DFT results

[DFT (PBEsol)] HfNbF6 in No. 225 (remark: doubtful: a missing or small moment may come from starting with too little spin, or none): D(E) averaged from about 0.2 eV below to about 0.2 eV above EF = 1.211 states/eV per atom, elastic stiffness coefficient c11 = 264.7 GPa, elastic stiffness coefficient c12 = 17.62 GPa, elastic stiffness coefficient c44 = -0.61 GPa
[DD-RSH-CAM] chalcopyrite CuGaS2 in I-42d, interstitial S: (1+/0) thermodynamic transition level above the valence band edge = 0.56 eV, (1+/0) thermodynamic transition level below the conduction band edge = 2.21 eV, (0/2−) thermodynamic transition level above the valence band edge = 2.76 eV, (0/2−) thermodynamic transition level below the conduction band edge = 0.01 eV
[r2SCAN+rVV10] Cs2Ga2As2O in C2/m, at 300 K: phononic part of the thermal conductivity = 2.4 W/mK, monoisotopic lattice thermal conductivity = 2.4 W/mK, lattice thermal conductivity κL for 100 nm grains = 1.7 W/mK, thermal diffusivity of the lattice = 1.6 mm²/s, CV/V = 1.49 MJ/(m³ K), anharmonic phonon linewidth as a percentage of phonon frequency (weighted by heat capacity) = 2.4
[r2SCAN+U] NaCu3O2 in No. 72: modulus of rigidity = 20 GPa, Young's modulus = 56 GPa
[AM05] plattnerite (PbO2), Mg on the Pb site, doped with 12.5% magnesium (remark: doubtful: a missing or small moment may come from starting with too little spin, or none): net spin magnetic moment per cell = 0.000 μB, highest spin magnetic moment among all atomic sites = 0.000 μB
[r2SCAN+rVV10 with HSE06 band edges] Pt(111) on SnO2(110) (rutile structure): Schottky barrier height for electrons = 0.52 eV
[r2SCAN+D3(BJ)] Sc2V2O7 in C2/m, (010) surface, 4.4 Å film: surface energy γ = 1.7 J/m2
[r2SCAN + spin-orbit coupling] Ruddlesden-Popper Ba4Zr3S10 in No. 139 (remark: The undoped crystal's own electrons and holes change the coefficient by 10 μV/K or more up to 10¹⁸ per cm³ at 600 K and up to 10¹⁹ at 900 K, and the second set's often at heavier doping and lower temperature too. Those values, of which some even have their sign reversed, hang on the gap, and on giving electrons and holes the same relaxation time. r2SCAN usually makes a gap too narrow. HSE06 gives these bands a gap of 1.18 eV): intrinsic charge-carrier density (ni, 600 K) = 1e+17 cm⁻³, intrinsic charge-carrier density (ni, 900 K) = 1.9e+18 cm⁻³
[DFT (r2SCAN)] Sc10RuAg3 in No. 194, Ag 3d core level, reference: silver, in space group 225: core-level binding energy referenced to the Fermi level = 368.70 eV, core-level shift = 0.40 eV, initial-state CLS = 0.77 eV, BE shift due to core-hole screening = -0.37 eV
[MACE-MPA-0 (machine-learned potential)] GdPt2In in No. 194: volume = 21 Å3/atom
[r2SCAN+rVV10] NaCl (110)/MgSc2S4 (110), lattice match 2: W_sep = 0.644 J/m2, d_min (film–substrate) = 2.59 angstrom, interface dipole potential = -0.522 eV
[DFT (r2SCAN)] Mg3Cu8Ag in P3m1: worst-axis resistivity scaling figure of merit ρ0 × λ = 10.9 ×10⁻¹⁶ Ω m²
[HSE06+D3] C18H10F6 in P-1: theoretical minimum direct energy gap = 2.224 eV
[DFT (r2SCAN)] SrMgPt2Ga2 in No. 164: theoretical band gap in the presence of spin-orbit coupling = 0.00 eV
[r2SCAN + spin-orbit coupling] CaBiCuS3 in P21/m, holes (remark: The undoped crystal's own electrons and holes change the coefficient by 10 μV/K or more up to 10¹⁹ per cm³ at 600 K and up to 10²⁰ at 900 K, and the second set's often at heavier doping and lower temperature too. Those values, of which some even have their sign reversed, hang on the gap, and on giving electrons and holes the same relaxation time. r2SCAN usually makes a gap too narrow. HSE06 gives these bands a gap of 1.22 eV): highest power factor normalised by the relaxation time at 300 K = 13 ×10¹⁰ W/(m K² s), highest power factor normalised by the relaxation time at 600 K = 15 ×10¹⁰ W/(m K² s), highest power factor normalised by the relaxation time at 900 K = 16 ×10¹⁰ W/(m K² s)
[r2SCAN+rVV10] K2CuSb in No. 63: Cu quadrupolar coupling magnitude = 43.0 MHz, maximum copper nuclear quadrupole resonance (NQR) frequency = 21.5 MHz, zz component of the Sb electric-field-gradient tensor in its principal axis system = -1.71 ×10²¹ V/m², Sb-site field-gradient asymmetry parameter = 0.93, Sb quadrupolar coupling magnitude = 22.4 MHz, maximum antimony nuclear quadrupole resonance (NQR) frequency = 6.00 MHz